Calculated properties

Q: What does r2SCAN give for the (101̄0) ScMnGe surface (space group P6̄2m, no. 189) (terminated by Ge over Sc)?
A: The work function is 4.16 eV.

Q: What does vdW-DF2 give for the (010) FeCoSi surface (space group Pnma, no. 62) (film thickness 3.7 Å)?
A: The density of states within about 0.2 eV of the Fermi level is 1.084 states/eV per atom, the spin polarisation near the Fermi level is -42.29 % and the largest spin moment on one atom is 2.178 μB.

Task: estimate the r²SCAN+rVV10 result for ZnAl₂Te₂Se₂ (space group C2, no. 5).
Answer: mean Bader basin volume (Zn) 15.9 Å³, mean Bader basin volume (Al) 7.3 Å³, mean Bader basin volume (Te) 43.2 Å³ and mean Bader basin volume (Se) 36.6 Å³

Task: estimate the r²SCAN+U result for Rb₂CuPdF₆ (space group I4/mmm, no. 139).
Answer: magnetic moment 0.00 μB/atom

Q: What does r²SCAN+rVV10 give for C8H8N2O4S2 (space group P-1)?
A: The mean Bader basin volume (C) is 10.5 Å³, the mean Bader basin volume (H) is 5.7 Å³, the mean Bader basin volume (O) is 18.8 Å³, the mean Bader basin volume (N) is 17.0 Å³ and the mean Bader basin volume (S) is 5.7 Å³.

Task: estimate the HSE06 + SOC result for electron carriers in GeSe₂ (space group Ibam, no. 72).
Answer: highest power factor over relaxation time (300 K) 2.8 ×10¹⁰ W/(m K² s), highest power factor over relaxation time (600 K) 8.0 ×10¹⁰ W/(m K² s) and highest power factor over relaxation time (900 K) 21 ×10¹⁰ W/(m K² s)

Task: estimate the r2SCAN result for ScIrGa₂ (space group Cmcm, no. 63).
Answer: plasma frequency 4.80 eV, rms Fermi velocity 5.23 ×10⁵ m/s, resistivity times mean free path 11.8 ×10⁻¹⁶ Ω m², lowest plasma frequency 4.41 eV, highest plasma frequency 5.35 eV and resistivity times mean free path along best axis 9.84 ×10⁻¹⁶ Ω m²

Task: estimate the r²SCAN+rVV10 with HSE06 band edges result for an In_Zn center in AgZnInSe₃ (space group Cm, no. 8) (under the most favorable growth conditions for the defect).
Answer: formation energy with Fermi level in mid gap 0.10 eV

Task: estimate the r2SCAN result for La₂Pd₄Cu₃ (space group Cmce, no. 64).
Answer: absorption of a small sphere in water (400 to 700 nm) 15 μm²/μm³ and absorption of a small sphere in water (700 to 1350 nm) 4.9 μm²/μm³

Q: What does r²SCAN with HSE06 band edges give for a N_S center in La₃CuO₂S₃ (space group Pnma, no. 62) (Wyckoff 4c, x = 0.09, y = 0.25, z = 0.43, in the chemical potential limit that most favors the defect)?
A: The formation energy with Fermi level at valence band top (charge +1) is 3.52 eV, the formation energy with Fermi level at valence band top (charge 0) is 2.70 eV and the formation energy with Fermi level at valence band top (charge -1) is 3.23 eV.

Q: What does r2SCAN give for the (0001) surface of TbCo3B2 (space group P6/mmm) (ending in 3 Co over TbB2)?
A: The work function is 4.59 eV.

Q: What does r2SCAN give for Ti₅Ni₃ (space group P4/mmm, no. 123)?
A: The density of states within about 0.2 eV of the Fermi level is 0.964 states/eV per atom.

Task: estimate the r2SCAN result for La₃NiC₄ (space group C2/m, no. 12).
Answer: plasma frequency 3.25 eV, rms Fermi velocity 3.52 ×10⁵ m/s, resistivity times mean free path 18.1 ×10⁻¹⁶ Ω m², lowest plasma frequency 2.72 eV, highest plasma frequency 3.97 eV and resistivity times mean free path along best axis 13.0 ×10⁻¹⁶ Ω m²

Q: What does r2SCAN give for the (100) Fe₂CoNi₃ surface (space group Cmmm, no. 65) (film thickness 6.9 Å)?
A: The mean distance to the nearest neighbour is 2.437 Å, the distance between the film's outermost nuclei is 5.258 Å and the shortest distance between two atoms is 2.428 Å.

Q: What does r2SCAN give for FePt3 (space group Pmmn)?
A: The states at the Fermi level is 0.65 per eV per atom.

Task: estimate the r2SCAN result for Hg₂ZnS₃ (space group P3m1, no. 156).
Answer: highest phonon frequency 328 cm-1 and highest longitudinal phonon frequency at gamma 327 cm-1

Q: What does r2SCAN give for Al₃SbTe₂ (space group Immm, no. 71)?
A: The lowest optical phonon at the zone centre (negative if imaginary) is 84.29 cm⁻¹.

Q: What does r²SCAN+rVV10 with HSE06 band edges give for the cubic KZnF₃(100)/cubic InP(100) heterointerface, lattice match 2?
A: The valence offset (film less substrate) is -3.31 eV and the conduction offset (film less substrate) is 1.68 eV.

Q: What does r2SCAN give for the (001) TiGe surface (space group Pnma, no. 62)?
A: The work function is 4.12 eV.

Q: What does PBEsol+SOC give for Tl2MnSnTe4 (space group I-42m)?
A: The largest spin moment on one atom is 4.172 μB and the largest orbital moment on one atom, in size is 0.037 μB.

Task: estimate the r2SCAN result for Sc6AlTe2 (space group P-62m).
Answer: resistivity times mean free path along worst axis 63.3 ×10⁻¹⁶ Ω m² and spin polarisation of current 24 %

Q: What does HSE06 give for Sr₂MgPt₃Sb₄ (space group P4̄m2, no. 115)?
A: The computed band gap is 0.00 eV.

Q: What does r²SCAN+rVV10 give for K₄Ba₃Bi₇O₂₁ (space group R3, no. 146)?
A: The width of the clear window above the lowest plasmon is 0.30 eV, the width of the hyperbolic range of photon energy is 0.00 eV, the chroma C* is 6, the lightness L* is 38, the redness a* is -5 and the yellowness b* is -4.

Q: What does rev-vdW-DF2 give for Sc₃GaN (space group Pm3̄m, no. 221)?
A: The volume is 16.6 Å³/atom.

Q: What does r2SCAN give for the (001) Pb₂ZrTiO₆ surface (space group I4mm, no. 107)?
A: The surface energy is 0.75 J/m2.

Q: What does r²SCAN+rVV10 give for Cd(BrO3)2·2H2O (space group P212121)?
A: The distance to the next valence band is 0.00 eV.

Q: What does r²SCAN and r²SCAN+rVV10 give for AgInTeS (space group I212121)?
A: The refractive indices for light polarised (along a) is 2.855, the refractive indices for light polarised (along b) is 2.865 and the refractive indices for light polarised (along c) is 2.848.

Measurements on MgFe2O4 (spinel, Fd-3m) find a saturation moment per atom of 0.157 μB.
Q: What does PBEsol give for MgFe2O4 (space group Imma)?
A: The magnetic moment is 0.04 μB/atom.

Q: What does HSE06 give for Pb₇S₃Se₄ (space group C2/m, no. 12)?
A: The formation energy is -0.59 eV/atom.

Task: estimate the r²SCAN+U and HSE06 result for TiV₂MoO₆ (space group R3, no. 146).
Answer: electronic permittivity 7.72, ionic permittivity 13.2, refractive index 2.78, birefringence 0.044, reflectance below the gap 0.221 and electronic polarisability 17.7 Å³ per formula unit

Task: estimate the PBEsol result for LaFeSn2 (space group Cmcm).
Answer: density of states within about 0.2 eV of the Fermi level 1.134 states/eV per atom, spin polarisation near the Fermi level -55.36 % and largest spin moment on one atom 1.496 μB

Task: estimate the r2SCAN result for Au₅ZnSb (space group P4/mmm, no. 123).
Answer: quadrupole coupling size (Sb) 98.2 MHz and highest NQR line (Sb) 29.5 MHz